Within r2SCAN, rhombohedral Ca1 O6 P2 Rb2 in R-3m, rhombohedral (at 600 kelvin) is found to have a cubic forces at classical thermal displacements percent of harmonic of 21, a four phonon percent of heat carrying phonons scattering of 35 and a tunnelling percent of conductivity of 27.
cubic Ga2 In6 O8 Pd1 in Fm-3m, cubic was studied in r²SCAN + SOC (remark: The undoped crystal's own electrons and holes change the coefficient by 10 μV/K or more up to 10¹⁸ per cm³ at 900 K, and the second set's often at heavier doping and lower temperature too. Those values hang on the gap, and on giving electrons and holes the same relaxation time. r2SCAN usually makes a gap too narrow. HSE06 gives these bands a gap of 1.86 eV; The holes are so heavy that they may hop rather than move in bands, which the calculation assumes), where its undoped carriers of each sign (900 K) equals 7.2e+16 per cm³.
the rhombohedral O8 Ru2 Sr1 (01-12) surface in R-3, rhombohedral (top layer O, then O, Ru, O, O and Sr) was studied in r2SCAN, where its work function equals 6.19 eV.
monoclinic Ag2 Cl5 Cu2 in P2_1/m, monoclinic was studied in r²SCAN+U+rVV10, where its volume equals 20.8 Å³ per atom.
rhombohedral Cd2 Np1 O6 Pb1 in R3, rhombohedral was studied in r²SCAN+U, where its energy above hull equals 56 meV/atom and its density equals 8.41 g/cm³.
LaSn2Se4 in Cmcm was studied in r²SCAN+rVV10, where its unscreened plasma energy of free electrons equals 2.41 eV, its least unscreened plasma energy over polarisations equals 2.18 eV, its lowest plasmon equals 15.66 eV, its sunlight absorbed by an opaque piece equals 63 %, its daylight through a 10 nm film equals 29 % and its width of hyperbolic range equals 0.00 eV.
Within r²SCAN+rVV10, cubic Na2 Sb1 Tl1 in Fm-3m, cubic is found to have an energy of formation of -0.41 eV per atom.
the hexagonal Ca1 Ga2 La1 Pd4 (11-20) surface in P-6m2, hexagonal (t_film = 8.7 Å) was studied in PBEsol, where its surface energy equals 1.18 J/m².
orthorhombic Bi1 Na1 Pa1 S4 in Imma, orthorhombic was studied in r²SCAN+rVV10, where its nearest neighbours (Pa–S) equals 2.72 Å, its nearest neighbours (Na–S) equals 2.73 Å and its nearest neighbours (Bi–S) equals 2.82 Å.
Within r2SCAN, rhombohedral Bi1 Ir1 S2 in R-3m, rhombohedral is found to have an interband ε2 (0.5 eV) of 9.5, an interband ε2 (0.75 eV) of 5.7, an interband ε2 (1 eV) of 4.6, an interband ε2 (1.25 eV) of 6.1, an interband ε2 (1.5 eV) of 10 and an interband ε2 (2 eV) of 12.
Fd-3m Si(110) on Ia-3 Sc2O3(110) was studied in r²SCAN+rVV10, where its work of separation equals 1.19 J/m², its shortest distance across equals 1.70 Å and its interface dipole equals 2.73 eV.
cubic Cl6 Re1 Tl2 in Fm-3m, cubic was studied in r²SCAN+rVV10, where its bulk over shear modulus equals 2.12, its longitudinal sound speed equals 2.62 km/s, its transverse sound speed equals 1.41 km/s, its mean sound speed equals 1.57 km/s, its Debye temperature equals 159 K and its minimum lattice thermal conductivity equals 0.35 W/(m K).
The O self-interstitial in monoclinic As2 Ba1 O6 in C2/c, monoclinic was studied in r²SCAN with HSE06 band edges, where its unpaired electrons (charge +2) equals 0.00, its unpaired electrons (charge +1) equals 1, its unpaired electrons (charge 0) equals 0.00, its unpaired electrons (charge -1) equals 1 and its unpaired electrons (charge -2) equals 0.00.
Nb3Rh in Pm-3n was studied in r2SCAN, where its interband ε2 (0.5 eV) equals 109, its interband ε2 (0.75 eV) equals 83, its interband ε2 (1 eV) equals 62, its interband ε2 (1.25 eV) equals 54, its interband ε2 (1.5 eV) equals 55 and its interband ε2 (2 eV) equals 36.
triclinic Br8 Cs1 Hg2 Mn1 in P-1, triclinic was studied in r²SCAN+U+rVV10, where its mean Bader charge (Cs) equals 0.86 e, its mean Bader charge (Hg) equals 0.72 e, its mean Bader charge (Mn) equals 1.42 e and its mean Bader charge (Br) equals -0.47 e.
a-SiO2–Al2O3–BaO (83.6 mol% SiO2, 5.8 mol% Al2O3, 10.6 mol% BaO) was studied in r2SCAN (remark: a learned potential made the glass), where its static dielectric constant equals 5.279.
the monoclinic Ag1 Ca1 S3 Y1 (010) surface in P2_1/m, monoclinic (t_film = 7.8 Å) was studied in LDA (remark: doubtful: it includes the strain energy of another functional's geometry), where its surface energy equals 0.90 J/m².
Within r2SCAN, Y8BSe3S4 in R-3m is found to have an electrons per atom (filled shells, Y 4d) of 2.1, an electrons per atom (filled shells, B 2p) of 2.7, a band centre from the Fermi level (filled shells, B 2p) of -1.55 eV, an electrons per atom (filled shells, Se 4p) of 4.6, a band centre from the Fermi level (filled shells, Se 4p) of -4.96 eV and an electrons per atom (filled shells, S 3p) of 4.7.
Electrons in trigonal Pt2 Se3 Tl1 in P-3m1, trigonal was studied in r²SCAN + SOC (remark: The undoped crystal's own electrons and holes change the coefficient by 10 μV/K or more up to 10¹⁸ per cm³ at 600 K and up to 10¹⁹ at 900 K, and the second set's often at heavier doping and lower temperature too. Those values hang on the gap, and on giving electrons and holes the same relaxation time. r2SCAN usually makes a gap too narrow. HSE06 gives these bands a gap of 0.92 eV), where its highest power factor over relaxation time (300 K) equals 26 ×10¹⁰ W/(m K² s), its highest power factor over relaxation time (600 K) equals 54 ×10¹⁰ W/(m K² s) and its highest power factor over relaxation time (900 K) equals 71 ×10¹⁰ W/(m K² s).
Within r2SCAN, orthorhombic Al3 Hf1 Ir2 Ni1 Ti2 in Amm2, orthorhombic is found to have an electrons per atom (filled shells, Hf 5d) of 3.1, a band centre from the Fermi level (filled shells, Hf 5d) of -3.03 eV, an electrons per atom (filled shells, Ti 3d) of 2.8, a band centre from the Fermi level (filled shells, Ti 3d) of -2.25 eV, an electrons per atom (filled shells, Ni 3d) of 8.9 and a band centre from the Fermi level (filled shells, Ni 3d) of -2.36 eV.
Within HSE03, a sheet of InSb2Se is found to have a density of states within about 0.2 eV of the Fermi level of 0.550 states/eV per atom.
Suzuki phase Na6CdCl8 was studied in r2SCAN, where its strongest infrared line equals 171 cm-1, its strongest infrared line's intensity equals 1434 km/mol, its total infrared intensity equals 1800 km/mol and its highest polar longitudinal frequency equals 253 cm-1.
Within r²SCAN+rVV10, monoclinic ordered In0.5Ga0.5Bi in C2/m, monoclinic is found to have an energy of formation of 0.06 eV per atom.
triclinic Cr1 F8 In2 Sr1 in P-1, triclinic was studied in r²SCAN+U, where its shear modulus equals 23.4 GPa, its Young's modulus equals 58.8 GPa, its Poisson ratio equals 0.26, its density equals 4.79 g/cm³, its hydrostatic bulk modulus equals 31.0 GPa and its universal anisotropy index equals 2.6.